Calculated properties

[DFT-LDA] Sr2BiTaO6 [Pmm2]: unit cell volume = 161.2 Å³, number of formula units Z = 1
[GGA-PBEsol] wurtzite CdTe: unit cell volume (Z = 2) = 136.7 Å³
[EAM (force field)] NiCu [I4_1/amd]: unit cell volume = 90.71 Å³, number of formula units Z = 4, volume per atom = 11.34 Å³
[r²SCAN] zircon ErVO4: cell volume (Z = 4) = 310.6 Å³, volume per atom = 12.94 Å³
[r²SCAN] ZrGeO4 [P21]: unit cell volume = 127.7 Å³, number of atoms in the cell = 12
[GGA-PBEsol] ZnMoO4 [P2_1/c]: cell volume V = 625.5 Å³, number of formula units Z = 4, volume per atom = 26.06 Å³
[r²SCAN] NbCu2CoAl2 [Pmma]: conventional cell volume = 156.6 Å³, number of atoms in the cell = 12, volume per atom = 13.05 Å³
[GGA-PBEsol] BaCr2O4 [Imma] (remark: not the ground state): conventional cell volume = 365.0 Å³, number of atoms in the cell = 28, volume per atom = 13.04 Å³